Crystal  Symmetry  Case  Theory  Remark  Result  measured
CaMgSi(100) slab  Pnma  -  r2SCAN meta-GGA  -  surface energy γ 0.91 J/m²  -
C7H7ClN2  P-1  -  r2SCAN+rVV10  -  effective mass of electrons at an angle of 8° to the crystallographic b axis 1.2 m₀; electron mass in a direction 13° away from the perpendicular to the b–c plane 3.4 m₀; conduction-band effective mass normal to the (001) plane 50 m₀  -
Ca7Ni13  Cmcm  -  r2SCAN meta-GGA  the magnetic order is undecided  largest local moment 0.25 μB; magnetization 0.08 T; abs(P(EF)) 19 %; energy of the lowest non-ferromagnetic order relative to the ferromagnetic state 0.0 meV per magnetic atom  -
I4/mmm Pt2Si (101)/P-3m1 HfS2 (0001) stack  -  -  r2SCAN+rVV10  -  closest atomic contact across the interface 2.47 angstrom; interface dipole potential -0.09 eV  -
GaSnV  Pnma  -  r2SCAN meta-GGA  -  largest magnetic moment from the spin density integrated over an atomic sphere 1.65 μB  -
AlLa3S7Zn  P63  electrons  HSE06 + spin-orbit coupling  -  maximum S²σ/τ at room temperature 10 ×10¹⁰ W/(m K² s); maximum S²σ/τ at 600 K 17 ×10¹⁰ W/(m K² s); maximum S²σ/τ at 900 K 21 ×10¹⁰ W/(m K² s)  -
BiNiO6Ta  P42nm  -  r2SCAN+U  -  C11 219 GPa; C12 148 GPa; C13 129 GPa; C33 361 GPa; C44 73.5 GPa; C66 170 GPa  -
Am3GaMnS7  P63  -  r2SCAN meta-GGA  -  average Bader volume of Mn 10.4 Å3; average Bader volume of Ga 11.7 Å3; average Bader volume of Am 20.2 Å3; average Bader volume of S 25.8 Å3  -
B2NbO6Rb  Pmn21  electrons  r2SCAN + spin-orbit coupling  -  maximum S²σ/τ at room temperature 8.9 ×10¹⁰ W/(m K² s); maximum S²σ/τ at 600 K 22 ×10¹⁰ W/(m K² s); maximum S²σ/τ at 900 K 34 ×10¹⁰ W/(m K² s)  -
Ca2NiIr4P3  P-4m2  -  r2SCAN meta-GGA  -  Ca-site Vzz -0.95 ×10²¹ V/m²; electric field gradient asymmetry η at the calcium nucleus 0.84; magnitude of the Ca quadrupole coupling constant 0.942 MHz; max. NQR freq. (Ca) 0.187 MHz; Ni-site Vzz 1.31 ×10²¹ V/m²; electric field gradient asymmetry η at the nickel nucleus 0.00  -
In3ScZr2  Cmmm  Ti(Sc), 1 out of 6  r2SCAN meta-GGA  -  electronic density of states near the Fermi level (within about 0.4 eV) 0.648 states/eV per atom; near-EF spin polarization -7.74 %; largest single-site spin moment (m_max) 1.236 μB  -
TlMnIBr2  P21/m  -  r2SCAN+U+rVV10 shifted to the HSE06 gap  -  RI (long-wavelength limit) 2.10; high-frequency relative permittivity 4.42; RI at 589 nm 2.19; birefringence in the long-wavelength limit 0.031; birefringence (λ = 589 nm) 0.038; Abbe number Vd 17  -
CrPSe3S  C2/m  at 600 K  r2SCAN+rVV10  -  median free path of the heat carriers 28 nm; median group velocity vg of the heat carriers 2.0 km/s; median phonon scattering time for heat-carrying modes 12 ps  -
AlBNb4(101) slab  P4/mcc  5.8 Å thick film  vdW-DF2  -  electronic density of states near the Fermi level (within about 0.2 eV) 0.978 states/eV per atom  -
Zr2N2Se  P63/mmc  at 8 GPa  DFT-LDA  -  average volume per atom 14.0 Å³ per atom  -
WTaAs3  C2/m  -  DFT (PBEsol)  -  average volume per atom 17.7 Å³ per atom  -
Cs3La2O6Y  C2/m  -  r2SCAN + spin-orbit coupling  -  valence-band spin splitting 0.00 meV; α (VB spin splitting) 0.00 eV Å; conduction-electron spin splitting 0.00 meV; spin-splitting strength α in the conduction band 0.00 eV Å  -
Ag3Sb  Pmmn  -  HSE06 hybrid DFT  -  calculated Eg 0.00 eV  Ag3Sb (phase not stated): band gap = 0 eV (metallic, no gap)
ZrFe6P4  P-6m2  -  r2SCAN meta-GGA  -  net magnetic moment μ 0.00 Bohr magnetons per atom  -
GaGe3Rh4Y2  P-4m2  -  r2SCAN meta-GGA  -  reflectivity at 450 nm 46 %; reflectivity at 550 nm 49 %; reflectivity at 633 nm 53 %; reflectivity at 650 nm 53 %  -
AlCoO3  P63/mmc  -  r2SCAN meta-GGA  -  calculated direct band gap 2.07 eV  -
S4Ta2Ti  C2/m  -  r2SCAN meta-GGA  -  Ti-site Vzz -1.96 ×10²¹ V/m²; electric field gradient asymmetry η at the titanium nucleus 0.17; magnitude of the Ti quadrupole coupling constant 11.7 MHz; max. NQR freq. (Ti) 2.50 MHz; Ta-site Vzz -5.69 ×10²¹ V/m²; electric field gradient asymmetry η at the tantalum nucleus 0.50  -
CaCuF6  R-3m  -  r2SCAN meta-GGA  -  average Bader volume of Ca 11.9 Å3; average Bader volume of Cu 6.4 Å3; average Bader volume of F 12.1 Å3  -
CeISi  P-3m1  -  r2SCAN+rVV10  -  layer exfoliation energy 15.1 meV/Å^2; per-atom exfoliation energy 38 meV atom⁻¹; monolayer density of states at the Fermi level 1.74 per eV per atom; single-layer work function Φ 4.40 eV; monolayer total magnetic moment 1.04 μB per formula unit  -
Ba2O9Ru3(100) slab  I23  a half-occupied layer of Ba termination above a half-occupied layer of O, a half-occupied layer of O, a half-occupied layer of Ba and RuO3  r2SCAN meta-GGA  -  out-of-plane displacement of outer barium atoms (positive away from the slab centre) -0.23 angstrom  -
PbZrF6  Cmme  (112) surface  r2SCAN meta-GGA  perhaps lowered by a distortion  surface energy γ 0.37 J/m²  -
Sr2CaIrO6  P21/c  -  r2SCAN meta-GGA  -  B0 125 GPa  -
Cl3In  C2/m  electrons  r2SCAN + spin-orbit coupling  -  maximum S²σ/τ at room temperature 6.0 ×10¹⁰ W/(m K² s); maximum S²σ/τ at 600 K 14 ×10¹⁰ W/(m K² s); maximum S²σ/τ at 900 K 20 ×10¹⁰ W/(m K² s)  -
N4PdSr8  R-3m  -  r2SCAN+rVV10  -  average Sr Bader charge 1.24 e; average Pd Bader charge -2.01 e; average N Bader charge -1.98 e  -
AsBaIr  P213  -  r2SCAN+rVV10  -  lowest E_f (antisite pair) 2.16 eV  -
LiS4Ti2V  P-3m1  -  r2SCAN meta-GGA  -  B0 73 GPa  -
MgInAlTe4  I-4  -  r2SCAN meta-GGA  -  band gap Eg neglecting spin-orbit coupling (r2SCAN) 1.77 eV  -